Formula & Symmetry & Method & Result \\
\hline
SrPtAs & Fdd2 & r2SCAN & conventional cell volume 556.3 Å³; number of atoms in the cell 24 \\
CaNiCl5 & C2/c & PET-OMat-S (machine-learned potential) & conventional cell volume 668.4 Å³; number of formula units Z 4 \\